Calculated properties

[r²SCAN with spin–orbit coupling] rock salt LaSb (#225) (remark: The undoped crystal's own electrons and holes change the coefficient by 10 μV/K or more up to 10²⁰ per cm³ at 300 K, up to 10²⁰ at 600 K and up to 10²⁰ at 900 K, and the second set's often at heavier doping and lower temperature too. Those values, of which some even have their sign reversed, hang on the overlap, and on giving electrons and holes the same relaxation time. r2SCAN can close a real gap. HSE06 gives these bands no gap): intrinsic conductivity normalised by the relaxation time τ at 300 K = 29 ×10¹⁸ per Ω m s, intrinsic conductivity normalised by the relaxation time τ at 600 K = 31 ×10¹⁸ per Ω m s, intrinsic conductivity normalised by the relaxation time τ at 900 K = 35 ×10¹⁸ per Ω m s
[DFT (r2SCAN)] Cu2AgTeS (#11): dip position in the reflection spectrum = 680 nm, reflectivity at the bottom of the spectral dip = 8 %
[r²SCAN with spin–orbit coupling] CrB-type VB, electrons (remark: The undoped crystal's own electrons and holes change the coefficient by 10 μV/K or more up to 10²¹ per cm³ at 300 K, up to 10²¹ at 600 K and up to 10²¹ at 900 K, and the second set's often at heavier doping and lower temperature too. Those values hang on the overlap, and on giving electrons and holes the same relaxation time. r2SCAN can close a real gap. HSE06 gives these bands no gap): (PF/τ)_max (300 K) = 12 ×10¹⁰ W/(m K² s), (PF/τ)_max (600 K) = 33 ×10¹⁰ W/(m K² s), (PF/τ)_max (900 K) = 47 ×10¹⁰ W/(m K² s)
[hybrid DFT (HSE06)] A15 Cr3Ge, -1.5% biaxial strain in the (111) plane: mean atomic volume = 11 Å³ per atom
[PBE+U] cubic perovskite MnTlCl3: elastic stiffness c33 = 55.8 GPa, elastic stiffness c44 = 14.0 GPa, elastic stiffness c66 = 14.0 GPa
[hybrid DFT (HSE06)] Zn(NH3)CO3 (#33): calculated bandgap = 5.8 eV
[DFT (r2SCAN)] Cu2ZnSnS4 (Pmn21): CBM shift per unit temperature at 300 K excluding lattice expansion = -0.15 meV/K, ZPR_c at fixed lattice constants = -34 meV, electron–phonon renormalisation of the conduction band minimum at 300 K with fixed lattice parameters = -62 meV
[DFT (r2SCAN)] Rh2Y7Te2 (#44): N_4d(E_F) of Y in states/(eV·Y atom) = 0.79, N_4d(E_F) of Rh in states/(eV·Rh atom) = 0.24, N_5s(E_F) of Te in states/(eV·Te atom) = 0.010, N_5p(E_F) of Te in states/(eV·Te atom) = 0.047
[CAM-B3LYP] GaCuPdO4 (#74): calculated largest energy gap near the Fermi level = 3.694 eV, calculated energy gap between occupied and unoccupied states = 3.694 eV
[DFT (r2SCAN)] Sr4AgZn2 (I4/mmm): worst-axis ρ_0λ = 23.5 ×10⁻¹⁶ Ω m²
[BEEF-vdW] Be4B (P4/nmm): formation energy per atom = 0.0 eV/atom; vs lab value: formation enthalpy = -18.8 kcal/mol, or -0.163 eV/atom (298 K)
[r²SCAN+rVV10] orthorhombic CaCl2 (#58), at 300 K: cubic force at classical thermal amplitudes (% of harmonic) = 25, percent of heat-carrying phonon scattering due to four-phonon processes = 22, percentage of lattice thermal conductivity from wave-like tunnelling = 9
[DFT (r2SCAN)] Rh5Fe (#12): density of states at the Fermi level = 1.05 per eV per atom
[DFT (r2SCAN)] Sc6NbAl3 (P21/m): electric field gradient (EFG) V_zz at niobium nuclei = 3.07 ×10²¹ V/m², Nb-site field-gradient asymmetry parameter = 0.10, absolute value of the nuclear quadrupole coupling constant of niobium = 23.7 MHz, frequency of the uppermost Nb NQR line = 3.95 MHz
[DFT (r2SCAN)] Rh5BaP3 (#63): worst-axis ρ_0λ = 39.7 ×10⁻¹⁶ Ω m²
[HSE06 with spin–orbit coupling] ordered HgTe0.8Se0.2 (#160), electrons: Seebeck coefficient S at T = 300 K and doping concentration 1e+18 cm⁻³ = -50 μV/K, Seebeck coefficient S at T = 300 K and doping concentration 1e+19 cm⁻³ = -97 μV/K, Seebeck coefficient S at T = 300 K and doping concentration 1e+20 cm⁻³ = -22 μV/K
[DFT (r2SCAN)] ZnCu2GeSeSTe2 (#8), on the lattice of Cu2ZnSiSeSTe2: lowest ω_opt(Γ) (< 0 if imaginary) = 54.55 cm-1
[DFT (PBEsol)] HgRh4Y3 (#166): mean atomic volume = 18 Å³ per atom
[r²SCAN+rVV10] CH3LaO7S (#78): electric field gradient (EFG) V_zz at sulfur nuclei = -0.55 ×10²¹ V/m², S-site field-gradient asymmetry parameter = 1, absolute value of the nuclear quadrupole coupling constant of sulfur = 0.917 MHz, frequency of the uppermost S NQR line = 0.530 MHz
[hybrid DFT (HSE06)] ordered AgGa0.5Al0.5O2 (#164), Dy replacing Ag (remark: further charges may be stable; 4f levels left out): trap level E_t − E_v (2+/+) = 1.92 eV, trap depth E_c − E_t (2+/+) = 0.51 eV, trap level E_t − E_v (+/0) = 2.41 eV, trap depth E_c − E_t (+/0) = 0.01 eV
[DFT (r2SCAN)] Ga4PdCa (#63): R(450 nm) = 65 %, R(550 nm) = 69 %, R(633 nm) = 68 %, R(650 nm) = 68 %
[DFT (PBEsol)] LiGe (#63): formation energy per atom = -0.3 eV/atom
[optPBE-vdW] TaTiN (#156), Zr replacing Ti, 11.1% Zr: N(E) within ~0.4 eV of E_F = 0.331 states/eV per atom
[DFT (r2SCAN)] V2Y2O7 (#227), Pd replacing vanadium, 1 in 8: ΔE_sub = 5.9 eV
[r²SCAN+rVV10] SnCu2Te2 (#15): average QTAIM charge of Cu = 0.15 e, average QTAIM charge of Sn = 0.64 e, average QTAIM charge of Te = -0.47 e
[DFT (r2SCAN)] Ba3CdNb2O9 (P-3m1): in-plane (ab) hole effective mass = 1.4 m₀, m*_h,∥c = 1.5 m₀
[DFT (r2SCAN)] Cs3KTe2O8 (P-3m1): ab-plane effective electron mass = 0.67 m₀, electron mass parallel to the c-axis = 0.56 m₀
[r²SCAN+rVV10] RuSrB (#129): number of interstitial electrons per formula unit = 0.20
[DFT (r2SCAN)] gamma-Li3BN2: valence-band separation E_v1 − E_v2 = 0.00 eV
[DFT (r2SCAN)] ScNbO4 (C2/c): d_NN(Nb–O) = 1.86 angstrom, d_NN(Sc–O) = 2.14 angstrom
[DFT (r2SCAN)] ordered Sr0.5Ca0.5F2 (#141), at 300 K: frequency ω at which the normalized cumulative κ_L of 100 nm grains reaches 50% = 87 cm-1, frequency ω at which the normalized cumulative κ_L of 100 nm grains reaches 90% = 247 cm-1
[SCAN] Cu7Nb (#225): N(E) within ~0.2 eV of E_F = 0.442 states/eV per atom, spin polarisation in the vicinity of the Fermi level = 36.35 %, maximum site-projected spin moment = 1.050 μB